Computed values

We ran r2SCAN+SOC on hole carriers in HgP2 (space group Pna21) and found that its thermoelectric power (TEP) at 600 K with doping of 1e+18 per cubic centimetre is 653 μV/K, its thermoelectric power (TEP) at 600 K with doping of 1e+19 per cubic centimetre is 456 μV/K, its thermoelectric power (TEP) at 600 K with doping of 1e+20 per cubic centimetre is 269 μV/K and its thermoelectric power (TEP) at 600 K with doping of 1e+21 per cubic centimetre is 127 μV/K.
We ran r2SCAN+rVV10 on the cubic PbTe(111)/tetragonal BaS3(101) interface and found that its work of separation (WoS) is 0.459 J m⁻², its minimum atom–atom distance between film and substrate is 2.92 Å and its interfacial dipole is 0.470 eV.
When Ba2GaGeN (space group P21/m) (at 600 K) is calculated with r2SCAN+rVV10, the wavenumber below which vibrational modes carry 50% of the heat current is 39 cm⁻¹ and the wavenumber below which vibrational modes carry 90% of the heat current is 87 cm⁻¹.
We ran r2SCAN meta-GGA on Cu3PtZn4 (space group Pmma) and found that its energy width ΔE of the hyperbolic window is 0.00 eV and its mean imaginary part of the interband dielectric function from 800 to 2500 nm is 34.